Computed values

1. CrRh2Ir5 (I4/mmm): r²SCAN with spin–orbit coupling anisotropy constant K -4.82 MJ/m³, magnetic anisotropy ΔE -3.3 meV per magnetic atom, spin magnetisation 0.08 T
2. MnSn₂O₂Br₂ (No. 12): r²SCAN with spin–orbit coupling anisotropy constant K 0.36 MJ/m³, magnetic anisotropy ΔE 0.34 meV per magnetic atom
3. V₄AuGeN₂ (No. 187): r²SCAN with spin–orbit coupling anisotropy constant K -0.93 MJ/m³, magnetic anisotropy ΔE -0.14 meV per magnetic atom
4. FrRuF6 (R-3m): r²SCAN with spin–orbit coupling anisotropy constant K -0.35 MJ/m³, magnetic anisotropy ΔE -0.34 meV per magnetic atom
5. C₁₆H₂₀MnN₂O₁₈ (No. 2): r²SCAN with spin–orbit coupling anisotropy constant K 0.0038 MJ/m³, magnetic anisotropy ΔE 0.012 meV per magnetic atom, spin magnetisation 0.11 T
6. Lu₂MgCrO₆ (No. 2): r²SCAN with spin–orbit coupling anisotropy constant K 0.078 MJ/m³, magnetic anisotropy ΔE 0.053 meV per magnetic atom
7. MnAl₂ (No. 62): r²SCAN with spin–orbit coupling anisotropy constant K 0.10 MJ/m³
8. Cs2LiFe(CN)6 (Fm-3m): r²SCAN with spin–orbit coupling anisotropy constant K 0.011 MJ/m³, magnetic anisotropy ΔE 0.019 meV per magnetic atom